crystal  symmetry  functional  result
Hf2Mn3Co  R-3m  PET-OMat-S (machine-learned potential)  unit cell volume (hexagonal axes) 249.7 Å³; number of formula units Z 3
LiO4V2  Fd-3m, No. 227  DFT (r2SCAN)  unit cell volume 553.3 Å³; number of formula units Z 8
Hf2Zn2C  R-3m  DFT (r2SCAN)  unit cell volume (hexagonal axes) 241.6 Å³; number of formula units Z 3
B20 PtAl  P213  r²SCAN+rVV10  unit cell volume (Z = 4) 115.2 Å³
Be3N4W  P-43m, No. 215  DFT (r2SCAN)  unit cell volume 71.52 Å³; number of formula units Z 1
La16Pd15Sb32Ti  I-42m, No. 121  r²SCAN+rVV10  unit cell volume 3281 Å³; number of formula units Z 2; volume per atom 25.63 Å³
GeSi  P-3m1, No. 164  MACE-MPA-0 (machine-learned potential)  unit cell volume 261.2 Å³; number of formula units Z 6
La2O9SiZr2  C2/m, No. 12  DFT (PBEsol)  unit cell volume 761.8 Å³; number of atoms in the cell 56
Zr4RhAs  I422  DFT (r2SCAN)  unit cell volume 236.5 Å³; number of atoms in the cell 12
CHf3N2Nb  I4mm, No. 107  MACE-MPA-0 (machine-learned potential)  unit cell volume 184.5 Å³; number of formula units Z 2
AgAuBr2  P3m1, No. 156  PBE+D3(BJ)  unit cell volume (8 atoms) 211.0 Å³
H6LiMgRh  F-43m, No. 216  DFT (r2SCAN)  unit cell volume (Z = 4) 284.2 Å³
AlN4Y3  R3m, No. 160  r²SCAN+D3(BJ)  unit cell volume (hexagonal axes, Z = 3) 387.6 Å³; volume per atom 16.15 Å³
CuS2Sc  I-42d, No. 122  hybrid DFT (HSE06)  unit cell volume (16 atoms) 340.3 Å³
C2ScW  I41/amd, No. 141  DFT (PBE)  unit cell volume 176.3 Å³; number of formula units Z 4
F6InNaZr  P312, No. 149  DFT (PBEsol)  unit cell volume (Z = 1) 166.1 Å³
MgZn3Se4  P-43m  DFT (r2SCAN)  unit cell volume 188.9 Å³; number of formula units Z 1
Be5Hg2S7  I-4m2, No. 119  DFT (PBEsol)  unit cell volume (Z = 2) 472.1 Å³
Pb (lead)  Fm-3m, No. 225  BEEF-vdW  unit cell volume 133.0 Å³; number of atoms in the cell 4
Si3Ti3VW  P6322, No. 182  optB88-vdW  unit cell volume (16 atoms) 238.2 Å³
NH4Cl (ammonium chloride)  P-43m, No. 215  r²SCAN+rVV10  unit cell volume (6 atoms) 54.84 Å³
FeLi2MnO4  I-4m2, No. 119  PET-OMat-S (machine-learned potential)  unit cell volume 148.1 Å³; number of atoms in the cell 16; volume per atom 9.253 Å³
Ag2Cu7  R-3, No. 148  PET-OMat-S (machine-learned potential)  unit cell volume (hexagonal axes) 357.4 Å³; number of formula units Z 3
CsRbVF2Br4  I-4m2  DFT (PBEsol)  unit cell volume 548.4 Å³; number of formula units Z 2